First-principles data

According to DFT (r2SCAN), CsPaF6 in R-3 has a shortest Pa–F bond length of 2.10 angstrom and a shortest Cs–F bond length of 3.10 angstrom.

At the DFT (r2SCAN) level, Au3PdSn4 in P2/c shows an ωp of 6.17 eV, a vF,rms of 9.14 ×10⁵ m/s, an interconnect figure of merit ρλ of 12.6 ×10⁻¹⁶ Ω m², a minimum unscreened plasma frequency of 5.63 eV, a maximum Drude plasma frequency of 6.63 eV and a resistivity × MFP along the best axis of 11.1 ×10⁻¹⁶ Ω m².

At the r2SCAN+rVV10 with HSE06 band edges level, B on Si's site in SiSe2 in I4/mcm shows an ε(0/−1) − Ev of 0.95 eV and an Ec − ε(0/−1) of 1.56 eV.

At the DFT (r2SCAN) level, BaH2NiSb in P63/mmc shows a Fermi-level DOS projected onto Ba 5d orbitals (per eV per Ba atom) of 0.22, a Fermi-level DOS projected onto Ni 3d orbitals (per eV per Ni atom) of 0.48, a Fermi-level DOS projected onto Sb 5s orbitals (per eV per Sb atom) of 0.016, a Fermi-level DOS projected onto Sb 5p orbitals (per eV per Sb atom) of 0.73 and a Fermi-level DOS projected onto H 1s orbitals (per eV per H atom) of 0.044.

According to r2SCAN+SOC, AsInSeZn in R3m (remark: The undoped crystal's own electrons and holes change the coefficient by 10 μV/K or more up to 10¹⁹ per cm³ at 900 K, and the second set's often at heavier doping and lower temperature too. Those values hang on the gap, and on giving electrons and holes the same relaxation time. r2SCAN usually makes a gap too narrow. HSE06 gives these bands a gap of 0.90 eV) has a ratio of electrical conductivity to relaxation time at 300 K without doping of 2.1e-05 ×10¹⁸ per Ω m s, a ratio of electrical conductivity to relaxation time at 600 K without doping of 0.012 ×10¹⁸ per Ω m s and a ratio of electrical conductivity to relaxation time at 900 K without doping of 0.13 ×10¹⁸ per Ω m s.

At the optB86b-vdW level, WAs2 in C2/m (+0.5% biaxial strain in the (001) plane) shows a DOS near EF (about ±0.2 eV) of 0.401 states/eV per atom.

At the DFT (r2SCAN) level, Pb2S2SeSn in P3m1 shows a volume of 26.9 Å^3/atom.

According to DFT (r2SCAN), H7Na3Ru in P42/mnm has an absorption length at 30.4 nm (TDDFT) of 40.6 nm, an absorption length at 58.4 nm (TDDFT) of 23.6 nm, a TD-DFT reflectivity R at λ = 30.4 nm of 0.13 % and a TD-DFT reflectivity R at λ = 58.4 nm of 2.15 %.

At the DFT (r2SCAN) level, the (13-40) surface of Tl3PO4 in P63 shows a specific surface energy of 0.18 J/m2.

At the DFT (r2SCAN) level, AgAuY2 in P4/mmm shows an average Bader charge of Y of 1.67 e, an average Bader charge of Ag of -1.43 e and an average Bader charge of Au of -1.90 e.

According to DFT (r2SCAN), CsO3V in Pbcm has a Vzz at the Cs nucleus of -2.67 ×10²¹ V/m², an EFG asymmetry parameter η at the Cs site of 0.28, a magnitude of e²qQ/h at the Cs site of 0.222 MHz, a highest nuclear quadrupole resonance frequency of cesium of 0.047 MHz, a Vzz at the V nucleus of -3.82 ×10²¹ V/m² and an EFG asymmetry parameter η at the V site of 0.79.

At the r2SCAN with HSE06 band edges level, a vacant Sn site in Cu2S4SnZn in Pmn21 (in the growth limit that most favours this defect) shows a charge-state 0 formation energy (EF at the VB maximum) of 3.52 eV.

According to r2SCAN+SOC, conduction electrons in GeIn2Te4 in I-42m (remark: The undoped crystal's own electrons and holes change the coefficient by 10 μV/K or more up to 10¹⁹ per cm³ at 300 K, up to 10²⁰ at 600 K and up to 10²⁰ at 900 K, and the second set's often at heavier doping and lower temperature too. Those values hang on the gap, and on giving electrons and holes the same relaxation time. r2SCAN usually makes a gap too narrow. HSE06 gives these bands a gap of 0.29 eV) has a maximum power factor divided by relaxation time at 300 K of 6.1 ×10¹⁰ W/(m K² s), a maximum power factor divided by relaxation time at 600 K of 19 ×10¹⁰ W/(m K² s) and a maximum power factor divided by relaxation time at 900 K of 32 ×10¹⁰ W/(m K² s).

At the r2SCAN+U level, MoPO4 in Cmcm (at 300 K) shows a median free path of the heat carriers of 110 nm, a median group speed of heat-conducting phonon modes of 3.7 km/s and a thermal-conductivity-weighted median phonon lifetime of 23 ps.

At the DFT (r2SCAN) level, CrHfMn in Imma shows a ρλ figure of merit along the worst transport axis of 17.2 ×10⁻¹⁶ Ω m² and a current spin polarization of -11 %.

According to r2SCAN+rVV10, Ag2I4LiNa in I-4 has a Vzz at the Na nucleus of -0.066 ×10²¹ V/m², an EFG asymmetry parameter η at the Na site of 0.00, a magnitude of e²qQ/h at the Na site of 0.165 MHz, a highest nuclear quadrupole resonance frequency of sodium of 0.083 MHz, a Vzz at the Li nucleus of 0.012 ×10²¹ V/m² and an EFG asymmetry parameter η at the Li site of 0.00.